Simulation summary

rhombohedral MgAl2SiO6 (space group R3) | HSE06 | unit cell volume (hexagonal axes, 30 atoms) 255.0 Å³
orthorhombic ReIr5 (space group Cmmm) | LDA | unit cell volume 166.8 Å³ | number of atoms in the cell 12
cubic CuS (space group F-43m) | PBEsol | unit cell volume 134.5 Å³ | number of atoms in the cell 8
trigonal TaNbV2C2 (space group P3m1) | r2SCAN | unit cell volume 74.56 Å³ | number of atoms in the cell 6 | volume per atom 12.43 Å³
triclinic K2Ca3Si3O10 (space group P-1) | r2SCAN | unit cell volume 489.6 Å³ | number of formula units Z 2
orthorhombic BaSrCaAs2 (space group Cmc2_1) | r2SCAN | unit cell volume (Z = 4) 675.9 Å³
rhombohedral InBiO2 (space group R-3m) | r2SCAN | unit cell volume (hexagonal axes) 201.7 Å³ | number of formula units Z 3 | volume per atom 16.81 Å³
hexagonal Ti6ZnTe2 (space group P-62m) | SCAN | unit cell volume (9 atoms) 159.0 Å³ | volume per atom 17.67 Å³
trigonal Pd3P2S8 (space group P-3m1) | PBE | unit cell volume 347.0 Å³ | number of formula units Z 1 | volume per atom 26.69 Å³
rhombohedral Cs2PbSe2O8 (space group R-3m) | MACE-MPA-0 (machine-learned potential) | unit cell volume (hexagonal axes, 39 atoms) 758.6 Å³
orthorhombic NiFe2AsTe2 (space group Cmcm) | r2SCAN | unit cell volume 482.2 Å³ | number of atoms in the cell 24
orthorhombic ZnCd3SeTe3 (space group Amm2) | PET-MAD-S 1.6 (machine-learned potential) | unit cell volume 510.0 Å³ | number of formula units Z 2 | volume per atom 31.88 Å³
VF2 (space group P42/mnm) | r2SCAN+U | unit cell volume 75.06 Å³ | number of atoms in the cell 6 | volume per atom 12.51 Å³
tetragonal SrAu2O4 (space group I4_1/a) | r2SCAN+rVV10 | unit cell volume (28 atoms) 386.7 Å³
rhombohedral Li4CaBi2 (space group R-3m) | PET-OMat-S+D3(BJ) (machine-learned potential) | unit cell volume (hexagonal axes, 21 atoms) 454.7 Å³ | volume per atom 21.65 Å³
orthorhombic Sn2BiAsSe5 (space group Cmc2_1) | PET-OMAD-S (machine-learned potential) | unit cell volume (Z = 4) 973.1 Å³ | volume per atom 27.03 Å³
hexagonal HfWSi (space group P-62m) | PET-OMat-S (machine-learned potential) | unit cell volume (9 atoms) 149.3 Å³ | volume per atom 16.59 Å³
hexagonal MgCuP (space group P6_3mc) | MS1 | unit cell volume 89.04 Å³ | number of formula units Z 2
Ti4RuPd (space group P4/mmm) | r2SCAN | unit cell volume 92.98 Å³ | number of atoms in the cell 6
cubic LiZrCu4 (space group F-43m) | r2SCAN | unit cell volume 330.7 Å³ | number of formula units Z 4
TiCuIn (space group P63/mmc) | vdW-DF-C09 | unit cell volume 97.61 Å³ | number of atoms in the cell 6
alpha-Sr2V2O7 (space group P-1) | r2SCAN+U | unit cell volume 640.6 Å³ | number of formula units Z 4
W3MoO8 (space group Pmm2) | LDA | unit cell volume (12 atoms) 134.0 Å³
rhombohedral Ba2HgIn2O6 (space group R-3m) | PBE+D3 | unit cell volume (hexagonal axes, Z = 3) 661.4 Å³